Calculated properties

Bi1 Pt9 Y2 in P4/mmm; r²SCAN; electronic density of states at the Fermi level N(EF) 0.45 per eV per atom
Au3 Pd6 Pt1 in Pbam; r²SCAN; electronic density of states at the Fermi level N(EF) 1.00 per eV per atom
Ca1 Rh1 Si1 Sr1 in R3m; r2SCAN+rVV10; electronic density of states at the Fermi level N(EF) 0.83 per eV per atom
Al5 Hf2 Pd2 Ti1 in P4/mbm; r²SCAN; electronic density of states at the Fermi level N(EF) 0.44 per eV per atom
Al1 Cu4 Sc1 Zn2 in R-3m; r²SCAN; electronic density of states at the Fermi level N(EF) 0.38 per eV per atom
Y2ScNi in Pnma; r²SCAN; electronic density of states at the Fermi level N(EF) 1.11 per eV per atom
Bi5 Sr8 Zn1 in I-4; r2SCAN+rVV10; electronic density of states at the Fermi level N(EF) 0.14 per eV per atom
Bi5 Hf1 Y3 in P63/mcm; r2SCAN+rVV10; electronic density of states at the Fermi level N(EF) 0.38 per eV per atom
Ba3Bi4O12 in Im-3m; r²SCAN; electronic density of states at the Fermi level N(EF) 0.081 per eV per atom
B2 Ru1 Ta2 in P4/mbm; r²SCAN; electronic density of states at the Fermi level N(EF) 0.35 per eV per atom
Ni1 Pd3 Sb2 in Cmc21; r²SCAN; electronic density of states at the Fermi level N(EF) 0.26 per eV per atom
Fe8 Ge1 Zr3 in R3m; r²SCAN; electronic density of states at the Fermi level N(EF) 0.38 per eV per atom